According to DFT (r2SCAN), Pd3CuGa (Cmcm) has a plasma frequency of 5.49 eV, a rms Fermi velocity of 7.77 ×10⁵ m/s, a resistivity times mean free path of 13.6 ×10⁻¹⁶ Ω m², a lowest plasma frequency of 5.16 eV, a highest plasma frequency of 5.86 eV and a resistivity times mean free path along best axis of 12.4 ×10⁻¹⁶ Ω m².
At the DFT (r2SCAN) level, monoclinic NbGdO<sub>4</sub> (P2/c, No. 13) shows a magnetic moment of 1.17 μB per atom.
According to r2SCAN+U, K2Cr3Cl2F6 (P21/c) has a field gradient Vzz (K) of -0.34 ×10²¹ V/m², a field gradient's asymmetry (K) of 0.40, a quadrupole coupling size (K) of 0.502 MHz, a highest NQR line (K) of 0.258 MHz, a field gradient Vzz (Cl) of 4.85 ×10²¹ V/m² and a field gradient's asymmetry (Cl) of 0.80.
At the DFT (r2SCAN) level, triclinic Bi<sub>12</sub>O<sub>16</sub>F<sub>5</sub> (P-1, No. 2) shows a formation energy of -1.53 eV per atom.
According to DFT (r2SCAN), trigonal CaSbAsO<sub>6</sub> (P-31c, No. 163) has a mean Bader charge (Ca) of 1.68 e, a mean Bader charge (Sb) of 3.06 e, a mean Bader charge (As) of 2.86 e and a mean Bader charge (O) of -1.27 e.
According to r2SCAN+rVV10, monoclinic IrBa<sub>6</sub>O<sub>2</sub> (C2/c, No. 15) has a plasma frequency of 1.19 eV, a rms Fermi velocity of 2.26 ×10⁵ m/s, a resistivity times mean free path of 83.9 ×10⁻¹⁶ Ω m², a lowest plasma frequency of 1.13 eV, a highest plasma frequency of 1.24 eV and a resistivity times mean free path along best axis of 77.6 ×10⁻¹⁶ Ω m².
According to r2SCAN+rVV10, CsCl-type MgRh (Pm-3m) has a calculated band gap of 0.00 eV.
At the DFT (r2SCAN) level, CaPdCd (Pnma) shows an interband ε2 (0.5 eV) of 70, an interband ε2 (0.75 eV) of 52, an interband ε2 (1 eV) of 28, an interband ε2 (1.25 eV) of 18, an interband ε2 (1.5 eV) of 17 and an interband ε2 (2 eV) of 13.
At the r2SCAN with HSE06 band edges level, the interface between TiSi and InP(001) (remark: this method failed a lab check: a barrier's change between two contacts on one III–V crystal; this method failed a lab check: a barrier's change between two nitrides or other such compounds on Si or Ge) shows an electron barrier of 0.32 eV and a hole barrier of 1.01 eV.
According to HSE06 with spin–orbit coupling, holes in Sr6GaN5 (P63/mcm) has a Seebeck coefficient at 300 K (doping 1e+18 per cm³) of 612 μV/K, a Seebeck coefficient at 300 K (doping 1e+19 per cm³) of 415 μV/K, a Seebeck coefficient at 300 K (doping 1e+20 per cm³) of 225 μV/K and a Seebeck coefficient at 300 K (doping 1e+21 per cm³) of 80 μV/K.
According to DFT (r2SCAN), orthorhombic Zn<sub>9</sub>Cu<sub>2</sub>Hf<sub>3</sub> (Immm, No. 71) has a mean Bader charge (Hf) of 1.51 e, a mean Bader charge (Cu) of -0.45 e and a mean Bader charge (Zn) of -0.40 e.
At the DFT (r2SCAN) level, Cs3KMg2F9 (P-3m1) shows a quadrupole coupling size (Mg) of 0.896 MHz and a highest NQR line (Mg) of 0.269 MHz.
According to r2SCAN+rVV10 shifted to the HSE06 gap, monoclinic GdRb<sub>3</sub>I<sub>6</sub> (C2, No. 5) has a refractive index at long wavelengths of 1.71, an electronic permittivity of 2.92, a refractive index at 589 nm of 1.74, a birefringence at long wavelengths of 0.008, a birefringence at 589 nm of 0.009 and a Abbe number of 29.
According to DFT (r2SCAN), Fe3Sn (Pmmn) has a unscreened plasma energy of free electrons of 5.21 eV, a least unscreened plasma energy over polarisations of 4.92 eV, a lowest plasmon of 16.71 eV, a plasmonic quality −ε1/ε2 at 633 nm of 0.17, a sunlight absorbed by an opaque piece of 39 % and a daylight through a 10 nm film of 28 %.
At the DFT (r2SCAN) level, orthorhombic CrW<sub>5</sub> (Cmmm, No. 65) shows a states at the Fermi level of 0.45 per eV per atom.
At the DFT (r2SCAN) level, KPF6 (R-3) shows an electron density of states mass of 0.61 m_e, an effective density of conduction states at 300 K of 1.2e+19 per cm³, a distance to the next conduction band of 3.74 eV, a hole mass of 8.9 m_e, a hole density of states mass of 8.0 m_e and an effective density of valence states at 300 K of 5.7e+20 per cm³.
At the WC level, orthorhombic GaIn<sub>4</sub>P<sub>3</sub>Sb<sub>2</sub> (Imm2, No. 44) shows a calculated band gap of 0.00 eV.
According to r2SCAN+U, a neutral missing O atom (VO) in orthorhombic SnMnCaO<sub>4</sub> (Pnma, No. 62) (O-rich) has a formation energy of 3.63 eV.
At the r2SCAN+rVV10 shifted to the HSE06 gap level, Na3ThBr7 (Cm) shows an onset of direct absorption at 1 per μm of 4.99 eV, a calculated onset above band gap of 0.08 eV, an onset of direct absorption at 10 per μm of 5.11 eV, a direct absorption at 589 nm of 0.00 per μm and an efficiency of an ideal solar cell 0.5 μm thick by direct absorption of 0.0 %.
According to HSE06 with spin–orbit coupling, electrons in As2Se3 (P-3m1) has a Seebeck coefficient at 300 K (doping 1e+18 per cm³) of -340 μV/K, a Seebeck coefficient at 300 K (doping 1e+19 per cm³) of -190 μV/K, a Seebeck coefficient at 300 K (doping 1e+20 per cm³) of -92 μV/K and a Seebeck coefficient at 300 K (doping 1e+21 per cm³) of -45 μV/K.
According to DFT (r2SCAN), the (001) surface of Ni3Ge (Pmmn) (8.6 Å film) has a surface energy of 1.61 J/m².
According to LAK, orthorhombic CTe<sub>2</sub> (Ibam, No. 72) (started as Ibam) has a calculated smallest direct gap of 0.237 eV.
According to HISS, trigonal RuPbTeO<sub>6</sub> (P312, No. 149) (+1% biaxial strain in the (0001) plane) has a magnetic moment of 0.22 μB per atom.
According to DFT (r2SCAN), a neutral missing Fe atom (VFe) (site 2 of 4) in tetragonal Co<sub>5</sub>Fe<sub>11</sub> (P4/mmm, No. 123) (32-atom cell) has a density of states within about 0.4 eV of the Fermi level of 0.409 states/eV per atom, a spin polarisation near the Fermi level of -36.67 %, a net spin moment of the cell of 75.1 μB and a largest spin moment on one atom of 3.019 μB.
At the DFT (r2SCAN) level, tetragonal AgMnCaP (P4/nmm, No. 129) shows an electrons per atom (filled shells, Mn 3d) of 5.7, a band centre from the Fermi level (filled shells, Mn 3d) of -3.58 eV, an electrons per atom (filled shells, Ag 4d) of 9.9, a band centre from the Fermi level (filled shells, Ag 4d) of -5.05 eV, an electrons per atom (filled shells, P 3p) of 4.5 and a band centre from the Fermi level (filled shells, P 3p) of -4.10 eV.
At the DFT (r2SCAN) level, a neutral Co-on-Ni antisite (CoNi) (14-fold site) in trigonal Ni<sub>2</sub>Co<sub>5</sub>Ge<sub>4</sub> (P3m1, No. 156) (33-atom cell) shows a density of states within about 0.4 eV of the Fermi level of 0.647 states/eV per atom, a spin polarisation near the Fermi level of -36.16 %, a net spin moment of the cell of 19.75 μB and a largest spin moment on one atom of 1.992 μB.
According to DFT (PBEsol), orthorhombic Co<sub>2</sub>NiFe<sub>3</sub> (Cmmm, No. 65) (on the lattice of Fe3PtCo2) has a lowest optical phonon at the zone centre (negative if imaginary) of 145.4 cm⁻¹.
According to DFT (r2SCAN), CoPt4Cu (P4/mmm) has a plasma frequency of 6.15 eV, a rms Fermi velocity of 5.27 ×10⁵ m/s, a resistivity times mean free path of 7.41 ×10⁻¹⁶ Ω m², a lowest plasma frequency of 3.63 eV, a highest plasma frequency of 7.09 eV and a resistivity times mean free path along best axis of 5.59 ×10⁻¹⁶ Ω m².
At the DFT (r2SCAN) level, tetragonal In<sub>2</sub>Au<sub>2</sub>RhMg<sub>5</sub> (P4/mbm, No. 127) shows a resistivity times mean free path along worst axis of 14.0 ×10⁻¹⁶ Ω m².
At the DFT (r2SCAN) level, CaZn2TeO6 (R3) (remark: signs depend on the cell's orientation) shows an ions' part of the Pockels coefficient (r33) of 2.48 pm/V, an ions' part of the Pockels coefficient (r13) of 1.48 pm/V, an ions' part of the Pockels coefficient (r51) of 0.67 pm/V, an ions' part of the Pockels coefficient (r11) of -0.35 pm/V, an ions' part of the Pockels coefficient (r22) of -0.36 pm/V and an ions' part of the Pockels coefficient (r41) of -0.24 pm/V.
At the DFT (r2SCAN) level, hexagonal AuScGe (0001) (P6<sub>3</sub>mc, No. 186) (top layer a half-occupied layer of Sc, then Ge) shows a work function of 3.01 eV.
According to PET-OMat-S (machine-learned potential), ScRhAu2 (P4/mmm) has a formation energy of -0.69 eV per atom.